At the r²SCAN level, MnFeP2 in P21/m shows a shear elastic modulus of 131 GPa and an elastic modulus (E) of 299 GPa.
At the r²SCAN level, monoclinic RhV2Se4 in C2/m, No. 12 shows a shear elastic modulus of 46.5 GPa, an elastic modulus (E) of 117 GPa, a Poisson's ratio ν of 0.25, a density ρ of 6.60 g/cm³, a bulk modulus B of 79.0 GPa and a universal anisotropy of 0.29.
At the r²SCAN level, orthorhombic La2Pt4In5 in Fmmm, No. 69 shows a shear elastic modulus of 33.2 GPa, an elastic modulus (E) of 90.1 GPa, a Poisson's ratio ν of 0.36, a density ρ of 10.8 g/cm³, a bulk modulus B of 101 GPa and a universal anisotropy of 0.67.
According to r2SCAN+rVV10, orthorhombic LiBiSnTe3 in Imm2, No. 44 has a shear elastic modulus of 23.2 GPa and an elastic modulus (E) of 58.1 GPa.
At the r²SCAN level, TlIn3S5 in P21/m shows a shear elastic modulus of 19 GPa and an elastic modulus (E) of 48 GPa.
At the r²SCAN level, Sr2Mn2Si2C in C2/m shows a shear elastic modulus of 52.9 GPa, an elastic modulus (E) of 124 GPa, a Poisson's ratio ν of 0.18, a density ρ of 4.36 g/cm³, a bulk modulus B of 63.5 GPa and a universal anisotropy of 0.39.
At the r²SCAN level, Ti3Co4Ge2Si2 in Immm shows a shear elastic modulus of 104 GPa, an elastic modulus (E) of 260 GPa, a Poisson's ratio ν of 0.25, a density ρ of 6.70 g/cm³, a bulk modulus B of 173 GPa and a universal anisotropy of 0.13.
According to r²SCAN, Pr4Si2O7Se3 in I41/amd has a shear elastic modulus of 50.3 GPa, an elastic modulus (E) of 131 GPa, a Poisson's ratio ν of 0.30, a density ρ of 5.92 g/cm³, a bulk modulus B of 111 GPa and a universal anisotropy of 0.25.
According to r²SCAN, orthorhombic Cr3FeB2 in Fmm2, No. 42 has a shear elastic modulus of 190 GPa, an elastic modulus (E) of 455 GPa, a Poisson's ratio ν of 0.20, a density ρ of 7.04 g/cm³, a bulk modulus B of 248 GPa and a universal anisotropy of 0.13.
At the r²SCAN level, trigonal IrCuSn2 in P-3m1, No. 164 shows a shear elastic modulus of 41.6 GPa, an elastic modulus (E) of 111 GPa, a Poisson's ratio ν of 0.34, a density ρ of 10.7 g/cm³, a bulk modulus B of 115 GPa and a universal anisotropy of 0.87.
According to r²SCAN, hexagonal Tl2TiGe3O9 in P6_3/m, No. 176 has a shear elastic modulus of 32.9 GPa, an elastic modulus (E) of 86.1 GPa, a Poisson's ratio ν of 0.31, a density ρ of 6.20 g/cm³, a bulk modulus B of 73.0 GPa and a universal anisotropy of 0.73.
According to r²SCAN, monoclinic lithium beryllium silicate (Li2BeSiO4) in Pc, No. 7 has a shear elastic modulus of 79.2 GPa, an elastic modulus (E) of 193 GPa, a Poisson's ratio ν of 0.22, a density ρ of 2.72 g/cm³, a bulk modulus B of 116 GPa and a universal anisotropy of 0.21. As measured, it has a density of 2.688 g/cm³ (liberite).
At the r²SCAN level, monoclinic ordered FeSe0.5S1.5 in Pm, No. 6 shows a shear elastic modulus of 124 GPa, an elastic modulus (E) of 289 GPa, a Poisson's ratio ν of 0.17, a density ρ of 5.58 g/cm³, a bulk modulus B of 145 GPa and a universal anisotropy of 0.22.
At the r²SCAN level, tetragonal ordered Mg0.8Hg0.2S in I4/m, No. 87 shows a shear elastic modulus of 46 GPa and an elastic modulus (E) of 116 GPa.
At the r²SCAN level, monoclinic YMn3Si2 in C2/m, No. 12 shows a shear elastic modulus of 56.6 GPa, an elastic modulus (E) of 137 GPa, a Poisson's ratio ν of 0.21, a density ρ of 5.28 g/cm³, a bulk modulus B of 77.5 GPa and a universal anisotropy of 1.6.
According to r²SCAN, hexagonal V2Co3Si in P6_3/mmc, No. 194 has a shear elastic modulus of 112 GPa, an elastic modulus (E) of 278 GPa, a Poisson's ratio ν of 0.24, a density ρ of 7.33 g/cm³, a bulk modulus B of 174 GPa and a universal anisotropy of 0.12.